Calculated properties

## CrPd$_{2}$Ni$_{3}$P$_{3}$ (Amm2)
HSE06 results
remark: another spin order may be lower
magnetic moment: 2.22 μB/formula unit

## Ni3O(OH)4 (C2/m)
r2SCAN+U results
remark: the magnetic order is undecided
total magnetic moment per formula unit: 0.00 Bohr magnetons

## HgAl$_{2}$Te$_{4}$ (I$\bar{4}$)
vdW-DF3-opt2 results
total magnetic moment: 0.00 μB/formula unit

## CrN (I4/mmm)
BLYP results
total magnetic moment: 0.00 μB per formula unit

## SiH$_{4}$ (P2$_{1}$/c)
r2SCAN+rVV10 results
total magnetic moment per formula unit: 0.00 μB

## PtRhCo$_{2}$ (R$\bar{3}$m)
RPBE results
remark: another spin order may be lower
total spin moment: 4.58 μB per formula unit

## RaPbSn (P$\bar{3}$m1)
r2SCAN+rVV10 results
total spin moment: 0.00 μB per formula unit

## NaRuPb2O6 (R3)
r2SCAN+rVV10 results
remark: another spin order may be lower
net magnetic moment: 1.43 μB per formula unit